r²SCAN+rVV10 predicts that Sb4O5Cl2 (P21/c) has a maximum zone-center phonon frequency without the nonanalytic correction of 850 cm⁻¹, a Raman efficiency of the most intense line between 120 and 400 cm⁻¹ of 564.7 10⁻⁹ per cm and steradian, an area of the most intense Raman band in the 120–400 cm⁻¹ range as a percentage of the full-spectrum area of 23 % and a total Raman scattering efficiency in the 120–400 cm⁻¹ range (excluding LO modes) of 1637.0 10⁻⁹ per cm and steradian.